Computed values

HfZrW4O16 (hafnium zirconium tungsten oxide) [C2/m] by PET-MAD-S 1.6+D3(BJ) (machine-learned potential) (remark: doubtful: it relaxed to a cell whose proportions differ from the given one's by over 8%) -> volume of the conventional unit cell (44 atoms) 653.7 Å³
NaLi11Cu5AgSn6 [P3m1] by r²SCAN -> volume of the conventional unit cell 386.2 Å³, number of atoms in the cell 24
La2BiFeO6 (lanthanum bismuth iron oxide) [R-3] by GGA-PBEsol -> volume of the conventional unit cell (hexagonal axes) 428.0 Å³, number of formula units Z 3
CrGa4 intermetallic [Im-3m] by r²SCAN -> volume of the conventional unit cell 175.7 Å³, number of atoms in the cell 10
Hg2MnReO6 (mercury manganese rhenium oxide) [Fm-3m] by SevenNet-0 (machine-learned potential) (remark: not the ground state) -> volume of the conventional unit cell 535.9 Å³, number of atoms in the cell 40
Pb2ZnO2I2 [C2/m] by r2SCAN+rVV10 -> volume of the conventional unit cell 334.1 Å³, number of atoms in the cell 14, volume per atom 23.86 Å³
Rb2PtC2 (rubidium platinum carbide) [P-3m1] by r2SCAN+rVV10 -> volume of the conventional unit cell 128.7 Å³, number of formula units Z 1, volume per atom 25.75 Å³
YPdAg4 intermetallic [F-43m] by GGA-PBEsol -> volume of the conventional unit cell (Z = 4) 438.2 Å³
Ca2Zr5O12 (calcium zirconium oxide) [P-1] by r²SCAN -> volume of the conventional unit cell 240.5 Å³, number of atoms in the cell 19, volume per atom 12.66 Å³
zinc-blende ZnO by PET-OMAD-S (machine-learned potential) -> volume of the conventional unit cell 94.35 Å³, number of formula units Z 4, volume per atom 11.79 Å³
BaFe2PAs [I4mm] by GGA-PBEsol -> volume of the conventional unit cell 181.6 Å³, number of formula units Z 2, volume per atom 18.16 Å³
Al2Se2Te [R3m] by LDA -> volume of the conventional unit cell (hexagonal axes, Z = 3) 337.3 Å³
Sr2CrOsO6 (strontium chromium osmium oxide) [P4/mcc] by r2SCANh -> volume of the conventional unit cell 236.8 Å³, number of atoms in the cell 20
CaCu2Sn2 intermetallic [I4/mmm] by r²SCAN -> volume of the conventional unit cell 213.2 Å³, number of atoms in the cell 10
Hf3ZrNb2Al2 intermetallic [Pm] by r²SCAN -> volume of the conventional unit cell (8 atoms) 155.4 Å³
MgSc6S8 (magnesium scandium sulfide) [P6_3mc] by r²SCAN -> volume of the conventional unit cell (30 atoms) 569.1 Å³, volume per atom 18.97 Å³
Ba4PdTe3 (barium palladium telluride) [Im-3m] by r2SCAN+rVV10 -> volume of the conventional unit cell (16 atoms) 565.9 Å³
rock-salt CsF [Fm-3m] by GGA-PBEsol -> volume of the conventional unit cell 211.4 Å³, number of formula units Z 4, volume per atom 26.43 Å³
Y3Ni2Hg3 [P-62m] by r²SCAN -> volume of the conventional unit cell 171.1 Å³, number of atoms in the cell 8
C8H2ClIN2S2Se2 [Pc] by r2SCAN+rVV10 -> volume of the conventional unit cell (Z = 2) 591.8 Å³
YMg5Zn14O(OH)20F19 [P1] by r²SCAN -> volume of the conventional unit cell (80 atoms) 724.0 Å³
Sc3Ni3LiZn2Al3 [Imm2] by GGA-PBEsol -> volume of the conventional unit cell 344.1 Å³, number of formula units Z 2
CsBa2 intermetallic [P6_3/mmc] by GGA-PBEsol -> volume of the conventional unit cell 757.4 Å³, number of atoms in the cell 12
AgBSe2 [I-42d] by r2SCAN+SOC -> volume of the conventional unit cell 305.7 Å³, number of formula units Z 4
InAl6Sb5As2 [Imm2] by GGA-PBEsol -> volume of the conventional unit cell 787.6 Å³, number of formula units Z 2
V2Se3 (vanadium selenide) [P2_1/m] by r²SCAN -> volume of the conventional unit cell 200.3 Å³, number of atoms in the cell 10, volume per atom 20.03 Å³
Cu2ZnPbS4 (copper zinc lead sulfide) [I-42m] by r²SCAN -> volume of the conventional unit cell (16 atoms) 330.1 Å³
CdBeSe2 (cadmium beryllium selenide) [Cm] by PET-OMAD-S (machine-learned potential) -> volume of the conventional unit cell 349.1 Å³, number of formula units Z 4
HfRhSi [Pnma] by GGA-PBEsol -> volume of the conventional unit cell (12 atoms) 184.8 Å³
CuAu-ordered AlGaAs2 by SevenNet-0+D3(BJ) (machine-learned potential) -> volume of the conventional unit cell 91.29 Å³, number of formula units Z 1
YPaO4 (yttrium protactinium oxide) [I4_1/amd] by SevenNet-0 (machine-learned potential) -> volume of the conventional unit cell (24 atoms) 314.1 Å³
zinc-blende scandium mononitride by WC -> volume of the conventional unit cell 114.3 Å³, number of atoms in the cell 8, volume per atom 14.29 Å³